DFT results

Calculations on Rb3Pr2AcTe6 (C2/m, monoclinic) with HSE06 (remark: 4f levels left out) yield a calculated band gap of 2.13 eV.

With r²SCAN, we obtain for MgH2Se2O8 (P2_1/c, monoclinic) a nearest neighbours (H–O) of 1.00 Å, a nearest neighbours (Se–O) of 1.62 Å and a nearest neighbours (Mg–O) of 2.06 Å.

With r²SCAN, we obtain for Nb2V2W3 (C2/m, monoclinic) a resistivity times mean free path along worst axis of 10.8 ×10⁻¹⁶ Ω m².

With r2SCAN shifted to the HSE06 gap, we obtain for KIn(SO4)2 (C2/m, monoclinic) an onset of direct absorption at 1 per μm of 6.77 eV, a calculated onset above band gap of 0.75 eV, an onset of direct absorption at 10 per μm of 7.01 eV, a direct absorption at 589 nm of 0.00 per μm and an efficiency of an ideal solar cell 0.5 μm thick by direct absorption of 0.0 %.

With r²SCAN, we obtain for SrPd3Te (I4mm) a states at the Fermi level per eV per atom of its element (Sr 4d) of 0.48, a states at the Fermi level per eV per atom of its element (Pd 4d) of 0.58, a states at the Fermi level per eV per atom of its element (Te 5s) of 0.088 and a states at the Fermi level per eV per atom of its element (Te 5p) of 0.87.

With r²SCAN, we obtain for Ti3RhIr2 (P4/mmm, tetragonal) a calculated band gap with spin-orbit coupling of 0.00 eV.

With r²SCAN, we obtain for Ra4SO3 (C2/m, monoclinic) a static dielectric constant of 19.0.

Calculations on Ag8Ga6Sn (R-3, rhombohedral) with r²SCAN yield an electrons per atom (filled shells, Sn 5s) of 1.7, a band centre from the Fermi level (filled shells, Sn 5s) of -6.53 eV, an electrons per atom (filled shells, Sn 5p) of 2.4 and a band centre from the Fermi level (filled shells, Sn 5p) of -2.99 eV.